## LiYbW₂O₈ (space group P2/c)
HSE06+D3 results
enthalpy of formation: -2.50 eV/atom

## MgVPt₂ (space group P4/mmm)
DFT-r2SCAN results
CIE L*: 82
CIELAB a*: -2
colour coordinate b*: 2
C*: 3